DFT results

crystal  space group  method  depth of the electron polaron state below the conduction band minimum [eV]  self-trapping energy of the electron polaron [eV]  energy gain from electron self-localization on a metal or metalloid atom [eV]
tetragonal spinel lithium zinc niobate  P4322, no. 95  r2SCAN  1.08  0.19  0.19